r²SCAN gives orthorhombic CrB a S_vib at 50 K of 0.2 J/(mol K), a S_vib at 100 K of 3.0 J/(mol K), a S_vib at 200 K of 13.6 J/(mol K), a S_vib at 298 K of 25.0 J/(mol K), a S_vib at 600 K of 52.6 J/(mol K) and a S_vib at 1000 K of 76.4 J/(mol K). Experiment gives CrB (Cmcm) a standard entropy of 24.1 J/(mol K) (298 K).
r2SCAN+U+rVV10 predicts that VPuCl6 in C2/m has an energy above the hull (EAH) of 82 meV per atom, a density of states at the Fermi level of 0.54 per eV per atom, a Sommerfeld parameter γ from the bare DOS at EF of 10.24 mJ/(mol K²), a D_calc of 4.08 g/cm^3 and a ΔEf with SOC of -1.881 eV per atom.